First-principles data

DFT-PBEsol predicts that zinc-blende AlAs (F-43m) has a formation energy from the elements of -0.44 eV/atom. Experiment gives it a formation enthalpy of -0.6 eV/atom.